Simulation summary

compound	space group	theory	remark	result
In₀.₇₃Si₀.₂₇O₁.₆₄ glass	-	r2SCAN+rVV10	a learned potential made the glass	density d 5.75 g/cm3
BaZnAsF	P4/nmm	r²SCAN	-	ρ_calc 5.75 g/cm3; formation energy ΔEcp relative to the most competing phases -25 meV per atom; cohesive energy of the solid 3.93 eV per atom
CuSnSi₃As₃	Cm	r²SCAN	-	ρ_calc 4.56 g/cm3; formation energy ΔEcp relative to the most competing phases 168 meV per atom; cohesive energy of the solid 3.65 eV per atom; N(EF) 0.03 per eV per atom
NbSiB	Cmcm	GGA-PBEsol	-	ρ_calc 6.30 g/cm3; formation energy ΔEcp relative to the most competing phases 38 meV per atom; N(EF) 0.14 per eV per atom